crystal; symmetry; system; functional; remark; result
Li2SO4·H2O; #4; -; DFT-r2SCAN; -; "mean on site force constant (Li) 78 N/m; mean on site force constant (H) 277 N/m; mean on site force constant (S) 1275 N/m; mean on site force constant (O) 414 N/m"
NaLaSe2; #164; -; PET-OMAD-S (machine-learned potential); -; "lowest optical phonon at the zone centre (negative if imaginary) 75.47 cm⁻¹; mean lattice thermal conductivity at 300 K 1.222 W/(m K); lattice thermal conductivity across the c axis at 300 K 1.337 W/(m K); lattice thermal conductivity along the c axis at 300 K 0.994 W/(m K); mean lattice thermal conductivity at 300 K with a single isotope of each element 1.226 W/(m K)"
C54-TiSi2(010)/Si(001) interface with Ge substituted for Si; -; incorporated dose: 1.35x10^14 at/cm2; DFT-HSE06; "the contact is strongly strained; an idealized interface; the same calculation in r2SCAN failed its lab check"; "energy relative to the main interface site (in place of Si, in the interior of Si) 0.12 eV; energy relative to the main interface site (in place of Si, in the third atomic layer of Si) 0.10 eV; energy relative to the main interface site (in place of Si, in the second atomic layer of Si) 0.00 eV; energy relative to the main interface site (in place of Si, in the interior of C54-TiSi2) 0.28 eV"
PdAu14As; #38; -; DFT-r2SCAN; -; formation energy 0.03 eV/atom
CdLa2SiO6; #148; -; SevenNet-l3i5 (machine-learned potential); -; lowest optical phonon at the zone centre (negative if imaginary) 103.8 cm⁻¹
YPtZnAl2; I4mm; -; DFT-PBEsol; -; "lowest optical phonon at the zone centre (negative if imaginary) 87.35 cm⁻¹; resistivity from phonons at 300 K (in the basal plane) 18.44 μΩ cm; resistivity from phonons at 300 K (along c) 24.24 μΩ cm; electron-phonon coupling constant λ 0.493; electrons' mean free path at 300 K 6.081 nm"
α′-Ag3In; #221; under uniaxial strain of -0.5% in the [111] direction; PET-OMAD-S (machine-learned potential); -; lowest optical phonon at the zone centre (negative if imaginary) 89.71 cm⁻¹
InVO4-III; -; indium-site nickel; r2SCAN with HSE06 band edges; -; "zero phonon line (electron capture at charge 0) 2.90 eV; mean phonon energy (electron capture at charge 0) 80 meV; emission peak if radiative (electron capture at charge 0) 1.95 eV"
Ru2CO; I41/amd; -; DFT-r2SCAN; -; density of states within about 0.2 eV of the Fermi level 0.797 states/eV per atom
Sr3InP; #12; -; r2SCAN+rVV10; -; mean interband ε2 from 800 to 2500 nm 9.3
BaZnGeO4; #173; -; DFT-r2SCAN; -; "nearest neighbours (Ge–O) 1.75 Å; nearest neighbours (Zn–O) 1.93 Å; nearest neighbours (Ba–O) 2.62 Å"
(110)-oriented Pt3Ag2 surface; #139; 3.9 Å thick; EAM (force field); -; surface energy 1.81 J/m2